Task: estimate the r2SCAN+rVV10 result for melt-quenched amorphous indium tin oxide (In0.88Sn0.12O1.56) (remark: a learned potential made the glass).
Answer: density 6.80 g/cm³

Q: What does HSE06 hybrid DFT give for the (11-20) surface of Rh3NiGa2 in P-3m1 (6.3 Å film)?
A: The net magnetization is 0.32 μ_B/atom.

Q: What does r2SCAN meta-GGA give for 9R-BaSiO3?
A: The mean Ba on-site force constant is 150 N/m, the mean Si on-site force constant is 408 N/m and the mean O on-site force constant is 233 N/m.

Task: estimate the HSE06 hybrid DFT result for a titanium–hydrogen defect pair (Ti(Hf)–H(i)) in HfO2 in No. 29 (remark: shallow levels aren't counted).
Answer: most positive stable net charge 2 e